DFT results

LaNiPuO$_{6}$ (P-31c)
functional: HSE
theoretical smallest direct band-gap energy E$_{g}$,dir: 2.71 eV

CuFe2Ti3(PO4)6 (P1)
functional: HSE
theoretical smallest direct band-gap energy E$_{g}$,dir: 2.36 eV

C12H12Cl2N4O4Pd (Cc)
functional: HSE
theoretical smallest direct band-gap energy E$_{g}$,dir: 3.20 eV
theoretical band gap with SOC: 3.11 eV

Be$_{2}$(BO$_{3}$)F (R-3c)
functional: HSE
theoretical smallest direct band-gap energy E$_{g}$,dir: 8.16 eV

C$_{28}$H$_{34}$N$_{4}$O$_{4}$ (P-1)
functional: HSE
theoretical smallest direct band-gap energy E$_{g}$,dir: 3.39 eV
theoretical band gap with SOC: 3.34 eV

Bi$_{6}$MgO$_{4}$(PO$_{4}$)$_{4}$ (P-1)
functional: HSE
theoretical smallest direct band-gap energy E$_{g}$,dir: 4.86 eV
theoretical band gap with SOC: 4.26 eV
theoretical minimum direct band gap with spin-orbit coupling: 4.38 eV

YAsO$_{3}$ (R3m)
functional: r²SCAN
theoretical smallest direct band-gap energy E$_{g}$,dir: 4.85 eV

ErBi2O4I (P4/mmm)
functional: HSE
remark: 4f levels left out
theoretical smallest direct band-gap energy E$_{g}$,dir: 2.72 eV